Calculated properties

compound; space group; theory; total magnetic moment [μB/formula unit]
Fe15Pd44Be; P4/m; r2SCAN meta-GGA; 65.66